1. ScRuCuIn (space group Pmmm): r²SCAN cell volume V (4 atoms) 65.12 Å³
2. LuCu4Au (space group F-43m): MACE-MPA-0 (machine-learned potential) unit-cell volume 353.9 Å³, number of atoms in the cell 24